DFT results

[r2SCAN+SOC] AlGeTa4 (I422): mean atomic volume = 16.8 Å³/atom
[DFT-r2SCAN] Li2NbO2N (C2/c): mean atomic volume = 9.6 Å³/atom